Computed values

When Th2NaK3O6 in No. 15 is calculated with r2SCAN shifted to the HSE06 gap, the n(589 nm, E ⊥ ab) is 1.77, the refractive index along the a axis at 589 nm is 1.83 and the RI at 589 nm (along b) is 1.83.

When OsTl2I2Br4 in No. 12 is calculated with r2SCAN+rVV10 shifted to the HSE06 gap, the RI at 589 nm (along b) is 2.73, the real part of the refractive index at 589 nm with the electric field 34° off the a axis is 2.99 and the refractive index n for 589 nm light polarised at 11° to the c axis is 3.08.

When MnRb2O3 in No. 63 is calculated with r2SCAN+U shifted to the HSE06 gap, the refractive index along the a axis at 589 nm is 1.88, the RI at 589 nm (along b) is 1.91 and the c-axis refractive index at 589 nm is 2.04.

When RuNiAcO6 in No. 149 is calculated with r2SCAN+U shifted to the HSE06 gap, the refractive index for 589 nm light polarised normal to the c axis is 2.92 and the c-axis refractive index at 589 nm is 2.75.

We ran r2SCAN+rVV10 shifted to the HSE06 gap on Ba4PSe2Br in P2/m and found that its refractive index n for 589 nm light polarised at 53° to the c axis is 2.41, its RI at 589 nm (along b) is 2.43 and its real part of the refractive index at 589 nm with the electric field 34° off the a axis is 2.65.

We ran r2SCAN+rVV10 shifted to the HSE06 gap on PaZn2I8 in No. 12 and found that its RI at 589 nm (along b) is 1.85, its index of refraction at 589 nm almost perpendicular to the ab-plane is 1.88 and its real part of the refractive index at 589 nm with the electric field 3° off the a axis is 1.91.

When PaPbRbO5 in No. 15 is calculated with r2SCAN shifted to the HSE06 gap, the refractive index n for 589 nm light polarised at 26° to the c axis is 2.00, the real part of the refractive index at 589 nm with the electric field 49° off the a axis is 2.05 and the RI at 589 nm (along b) is 2.05.

When FeC4O4·2H2O in R-3 is calculated with r2SCAN+U+rVV10 shifted to the HSE06 gap, the refractive index for 589 nm light polarised normal to the c axis is 1.82 and the c-axis refractive index at 589 nm is 1.80.

When IrPbLi2O6 in No. 146 is calculated with r2SCAN shifted to the HSE06 gap, the refractive index for 589 nm light polarised normal to the c axis is 3.00 and the c-axis refractive index at 589 nm is 2.55.

When AlCmO3 in No. 167 is calculated with r2SCAN shifted to the HSE06 gap, the refractive index for 589 nm light polarised normal to the c axis is 2.05 and the c-axis refractive index at 589 nm is 2.02.

We ran r2SCAN shifted to the HSE06 gap on AcBaF5 in No. 15 and found that its real part of the refractive index at 589 nm with the electric field 37° off the a axis is 1.55, its RI at 589 nm (along b) is 1.56 and its refractive index n for 589 nm light polarised at 40° to the c axis is 1.56.

When BiAsO4 in No. 31 is calculated with r2SCAN shifted to the HSE06 gap + SOC, the refractive index along the a axis at 589 nm is 2.18, the RI at 589 nm (along b) is 2.17 and the c-axis refractive index at 589 nm is 2.18. When BiAsO4 (tetrarooseveltite, scheelite type, I41/a) is measured, the refractive index is 2.2 (at 589 nm, mean index). When BiAsO4 (β, I41/a) is measured, the refractive index is 2.2 (at 589 nm, only one index listed).

We ran r2SCAN+U shifted to the HSE06 gap on V2Si2O7 in P-1 and found that its real part of the refractive index at 589 nm with the electric field 46° off the a axis is 1.79, its refractive index n for 589 nm light polarised at 47° to the c axis is 1.90 and its refractive index at 589 nm for light polarized at 37° to b is 1.96.

When PbNaClF2 in No. 63 is calculated with r2SCAN shifted to the HSE06 gap + SOC, the refractive index along the a axis at 589 nm is 1.88, the RI at 589 nm (along b) is 1.82 and the c-axis refractive index at 589 nm is 1.87.

When Er2NdNa3Te6 in No. 12 is calculated with r2SCAN+rVV10 shifted to the HSE06 gap, the n(589 nm, E ⊥ ab) is 2.74, the RI at 589 nm (along b) is 3.06 and the refractive index along the a axis at 589 nm is 3.07.

We ran r2SCAN shifted to the HSE06 gap on Zr2MoO12P2 in No. 60 and found that its refractive index along the a axis at 589 nm is 1.79, its RI at 589 nm (along b) is 1.81 and its c-axis refractive index at 589 nm is 1.80.

We ran r2SCAN+rVV10 shifted to the HSE06 gap on PtSr3P2 in No. 62 and found that its refractive index along the a axis at 589 nm is 3.96, its RI at 589 nm (along b) is 3.35 and its c-axis refractive index at 589 nm is 3.62.

We ran r2SCAN+U shifted to the HSE06 gap on MnMgCa3O6 in No. 167 and found that its refractive index for 589 nm light polarised normal to the c axis is 2.05 and its c-axis refractive index at 589 nm is 2.09.

When Zn3Mn6O16 in P21 is calculated with r2SCAN+U shifted to the HSE06 gap, the index of refraction at 589 nm almost perpendicular to the ab-plane is 1.29, the RI at 589 nm (along b) is 1.32 and the real part of the refractive index at 589 nm with the electric field 4° off the a axis is 1.75.

We ran r2SCAN+rVV10 shifted to the HSE06 gap on rhombohedral CsGeI3 and found that its refractive index for 589 nm light polarised normal to the c axis is 3.21 and its c-axis refractive index at 589 nm is 3.13.

We ran r2SCAN+rVV10 shifted to the HSE06 gap on SeS in No. 5 and found that its real part of the refractive index at 589 nm with the electric field 14° off the a axis is 2.53, its RI at 589 nm (along b) is 2.76 and its refractive index n for 589 nm light polarised at 14° to the c axis is 3.39.

When AgI in P63mc is calculated with r2SCAN shifted to the HSE06 gap + SOC, the refractive index for 589 nm light polarised normal to the c axis is 2.34 and the c-axis refractive index at 589 nm is 2.54. Measurements on AgI (hexagonal, P63mc) find a refractive index of 2.22 (at 589 nm, along c, 298 K). Measurements on AgI (β, P63mc) find a refractive index of 2.184 (single crystal, at 659 nm, in the basal plane, 298 K).

When NpAcO4 in No. 15 is calculated with r2SCAN shifted to the HSE06 gap, the refractive index n for 589 nm light polarised at 54° to the c axis is 1.97, the RI at 589 nm (along b) is 2.17 and the real part of the refractive index at 589 nm with the electric field 14° off the a axis is 2.27.

When Co5Sr6O15 in No. 5 is calculated with r2SCAN+U shifted to the HSE06 gap, the refractive index n for 589 nm light polarised at 39° to the c axis is 2.28, the RI at 589 nm (along b) is 2.29 and the real part of the refractive index at 589 nm with the electric field 36° off the a axis is 2.66.